Computed values

FeCoRh₆ [P4/mmm, #123] | r2SCAN | small-sphere absorption in water over the 400–700 nm range: 8.0 μm²/μm³ | small-sphere absorption in water over the 700–1350 nm range: 2.1 μm²/μm³
CaRh2As2 [P4/nmm] | r2SCAN | mean atoms-in-molecules (AIM) basin volume for Ca: 13.3 Å3 | mean atoms-in-molecules (AIM) basin volume for Rh: 19.4 Å3 | mean atoms-in-molecules (AIM) basin volume for As: 18.7 Å3